## BaCd2SbAs (P3m1), 121Sb Mössbauer spectrum
r²SCAN+rVV10 results
Sb Mössbauer shift δ (w.r.t. InSb): 0.89 mm/s
Sb Mössbauer quadrupole coupling constant e²qQ: -0.06 mm/s
electric field gradient (EFG) Vzz at antimony nuclei: 0.139 ×10²¹ V/m²
EFG asymmetry parameter η at the Sb site: 0.00